indium monobismuthide (InBi) (P4/nmm), [100]–[001] shear strain: +2.25% by optB88-vdW => lowest Γ-point phonon frequency excluding acoustic modes (imaginary reported as negative) 37.49 cm⁻¹
Na2MgRuH6 (Fm-3m) by DFT (r2SCAN) => enthalpy of formation -0.31 eV/atom